{"compound": "cubic In4SnSe4", "space_group": "Pa-3", "system": "F at an interstitial site (F(i))", "method": "r²SCAN, against HSE06's band edges", "donor energy level below the bottom of the conduction band [eV]": 0.16, "acceptor charge transition level referenced to the VBM [eV]": 1.46, "deepest defect energy level (above the VBM or below the CBM, whichever is closer) [eV]": 0.16}
{"compound": "beta-gallium oxide", "space_group": "C2/m", "system": "Cu substitutional on Ga (Cu(Ga))", "method": "r²SCAN, against HSE06's band edges", "donor energy level below the bottom of the conduction band [eV]": 3.70, "acceptor charge transition level referenced to the VBM [eV]": 2.65, "deepest defect energy level (above the VBM or below the CBM, whichever is closer) [eV]": 1.53, "defect emission peak energy [eV]": 1.82, "classical capture barrier [eV]": 1.01}
{"compound": "CaPbTe2", "space_group": "R-3m", "system": "interstitial H", "method": "r²SCAN+rVV10, against HSE06's band edges", "donor energy level below the bottom of the conduction band [eV]": 1.23, "acceptor charge transition level referenced to the VBM [eV]": 0.80, "deepest defect energy level (above the VBM or below the CBM, whichever is closer) [eV]": 0.80, "formation energy of H_i⁺ at the VBM [eV]": 1.29}
{"compound": "monoclinic Cu2Ga2Te3S", "space_group": "C2", "system": "Co substitutional on Cu (Co(Cu))", "method": "r²SCAN+rVV10, against HSE06's band edges", "donor energy level below the bottom of the conduction band [eV]": 1.06, "deepest defect energy level (above the VBM or below the CBM, whichever is closer) [eV]": 0.41, "defect emission peak energy [eV]": 0.92, "classical capture barrier [eV]": 1.42}
{"compound": "trigonal ordered Ga0.125Al0.875Sb", "space_group": "P3m1", "system": "H at an interstitial site (H(i))", "method": "r²SCAN, against HSE06's band edges", "donor energy level below the bottom of the conduction band [eV]": 0.82, "acceptor charge transition level referenced to the VBM [eV]": 0.49, "deepest defect energy level (above the VBM or below the CBM, whichever is closer) [eV]": 0.49, "formation energy of H_i⁺ at the VBM [eV]": 1.46}
{"compound": "rhombohedral As2Te2Se", "space_group": "R-3m", "system": "Fe at an interstitial site (Fe(i))", "method": "r²SCAN+rVV10, against HSE06's band edges", "remark": "relaxed again to a volume 8% larger than its try's", "donor energy level below the bottom of the conduction band [eV]": 0.13, "acceptor charge transition level referenced to the VBM [eV]": 0.69, "deepest defect energy level (above the VBM or below the CBM, whichever is closer) [eV]": 0.25}
{"compound": "orthorhombic PbS (lead sulfide)", "space_group": "Cmcm", "system": "interstitial S (S(i))", "method": "r²SCAN+rVV10, against HSE06's band edges", "donor energy level below the bottom of the conduction band [eV]": 1.33, "deepest defect energy level (above the VBM or below the CBM, whichever is closer) [eV]": 0.29}
{"compound": "rhombohedral Li4TaNb3O12", "space_group": "R3", "system": "Zr substitutional on Nb (Zr(Nb))", "method": "r²SCAN, against HSE06's band edges", "donor energy level below the bottom of the conduction band [eV]": 4.00, "deepest defect energy level (above the VBM or below the CBM, whichever is closer) [eV]": 1.04, "acceptor charge transition level referenced to the VBM [eV]": 1.04, "classical capture barrier [eV]": 1.33, "peak position of the acceptor luminescence band [eV]": 2.70}
{"compound": "tetragonal SiS2", "space_group": "I-42d", "system": "P on S's site", "method": "r²SCAN, against HSE06's band edges", "donor energy level below the bottom of the conduction band [eV]": 3.26, "acceptor charge transition level referenced to the VBM [eV]": 2.17, "deepest defect energy level (above the VBM or below the CBM, whichever is closer) [eV]": 2.04, "peak position of the acceptor luminescence band [eV]": 1.76, "classical capture barrier [eV]": 1.95}
{"compound": "alpha-PbO2-type magnesium fluoride", "system": "Si at an interstitial site (Si(i))", "method": "r²SCAN, against HSE06's band edges", "donor energy level below the bottom of the conduction band [eV]": 2.49, "acceptor charge transition level referenced to the VBM [eV]": 7.69, "deepest defect energy level (above the VBM or below the CBM, whichever is closer) [eV]": 4.80}
{"compound": "Hg3CdSe4", "space_group": "Pmn21", "system": "interstitial Al", "method": "a hydrogen-like model (on r²SCAN's band mass)", "remark": "a hydrogen-like estimate", "donor energy level below the bottom of the conduction band [eV]": 0.00}
{"compound": "cubic TiV2O7", "space_group": "Pa-3", "system": "W substitutional on vanadium (W(V))", "method": "r²SCAN, against HSE06's band edges", "donor energy level below the bottom of the conduction band [eV]": 0.10, "deepest defect energy level (above the VBM or below the CBM, whichever is closer) [eV]": 0.10}
{"compound": "YAl7N8", "space_group": "Cm", "system": "Fe on Al's site", "method": "r²SCAN, against HSE06's band edges", "donor energy level below the bottom of the conduction band [eV]": 3.55, "acceptor charge transition level referenced to the VBM [eV]": 3.05, "defect emission peak energy [eV]": 2.42, "classical capture barrier [eV]": 2.31}